DFT results

Calculations on MgY$_4$ScOs$_2$ (R-3m) with SevenNet-l3i5 (machine-learned potential) yield a unit cell volume (hexagonal axes, Z = 3) of 545.5 Å³.

With DFT (PBEsol), we obtain for PdS (P4$_2$/mmc) a unit cell volume (4 atoms) of 73.51 Å³.